Simulation summary

Calculations on CdSbO2F [P21/m] with r²SCAN+rVV10 yield a hole effective mass at 4° from [101] of 0.71 m₀, a b-axis hole effective mass of 1.0 m₀ and a hole effective mass at 16° from [10−1] of 1.4 m₀. Calculations on V(110) in contact with LaAlO3(11−20) with r²SCAN+rVV10 with HSE06 band edges yield a Schottky barrier to the conduction band of 1.21 eV. Calculations on Cd2GeSe4 [I-42m, tetragonal] (+2.4% equibiaxial strain in (001)) with MACE-MPA-0 (machine-learned potential) yield a ΔE vs. the undeformed cell of 2.251 meV atom⁻¹ and a mean in-plane stress (negative in compression) of 0.492 GPa. Calculations on intermetallic Y2MnPt3Al4 [P-4m2, tetragonal] with r2SCAN yield a DOS(E_F) (with SOC) of 0.51 per eV per atom and a spin-orbit-corrected cohesive energy E_coh of 5.14 eV atom⁻¹. Calculations on an O vacancy defect (Vac(O)) in H-type La2Si2O7 (2i Wyckoff site with reduced coordinates (0.06, 0.98, 0.15)) with DD-RSH-CAM (remark: further charges may be stable) yield a (2+/1+) defect level above the top of the valence band of 3.89 eV, a (2+/1+) defect level below the bottom of the conduction band of 4.66 eV, a (1+/0) defect level above the top of the valence band of 4.67 eV, a (1+/0) defect level below the bottom of the conduction band of 3.88 eV, a (0/1−) defect level above the top of the valence band of 7.36 eV and a (0/1−) defect level below the bottom of the conduction band of 1.19 eV. With HSE06, we obtain for the (110) surface of Hg2CdZnS4 [I-42m] (ending in CdZnS2 over S, from the bulk band edges) a surface ionisation energy of 6.27 eV. Calculations on the rubidium thallium cadmium fluoride Rb2TlCd2F7 [I4/mmm, tetragonal] with r2SCAN yield an average volume of rubidium atoms by Bader partitioning of 26.4 Å3, an average volume of thallium atoms by Bader partitioning of 28.3 Å3, an average volume of cadmium atoms by Bader partitioning of 13.5 Å3 and an average volume of fluorine atoms by Bader partitioning of 15.7 Å3. Calculations on intermetallic NbNi4 [I4/m, tetragonal] with PBEsol yield an average DOS within approximately ±0.2 eV of the Fermi level of 1.177 states/eV per atom, a Hill shear modulus of 81.64 GPa, a VRH Young's modulus of 219.1 GPa, a stiffness matrix element C11 of 318.8 GPa, a stiffness matrix element C12 of 175.4 GPa and a stiffness matrix element C13 of 197.5 GPa. With r2SCAN, we obtain for Ge3Pb3C2 [Cm, monoclinic] (remark: doubtful: two programs disagree under PBEsol) an a of 11.91 Å. Calculations on C10H6CuN4NiS4 [P42/mmc, tetragonal] with r²SCAN+rVV10 yield a modulus of rigidity of 7.7 GPa, an elastic modulus of 21.2 GPa, a Poisson's ratio of 0.37, a ρ_calc of 1.94 g/cc, a bulk modulus of elasticity of 24.2 GPa and a universal elastic anisotropy index of 12. Calculations on CsPr(SeO4)2 [P-3, trigonal] with r2SCAN yield a ΔE_f of -1.65 eV atom⁻¹. With r2SCAN, we obtain for intermetallic Nb2Cr3Ir [P63/mmc, hexagonal] a L* (CIELAB colour) of 81, an a* of 1, a b* value of 1 and a chroma C* of 1. With r2SCAN, we obtain for the magnesium copper germanide MgCuGe [P4/nmm, tetragonal] a resistivity × MFP, worst axis of 18.8 ×10⁻¹⁶ Ω m². With MACE-MPA-0 (machine-learned potential), we obtain for the barium strontium sulfide BaSr2S3 [C2/c, monoclinic] a ΔE_f of -2.11 eV atom⁻¹. Calculations on the thallium nickel titanium oxide Tl2NiTiO6 [C2/m, monoclinic] with r²SCAN+U yield a DOS effective mass m_d* of the conduction band of 0.35 m₀, an electron effective density of states (Nc) at 300 K of 5.1e+18 per cm³, an energy difference from the first conduction band to the next with the same spin of 1.13 eV, a hole mass of 3.2 m₀, a DOS effective mass m*_DOS (holes) of 4.8 m₀ and a N_v at 300 K of 2.6e+20 per cm³. Calculations on the rubidium strontium iridium chloride RbSrIrCl6 [P312, trigonal] with HSE06 yield a calculated lowest direct bandgap of 3.78 eV, a calculated band gap with SOC of 3.58 eV and a calculated SOC-corrected minimum direct gap of 3.58 eV.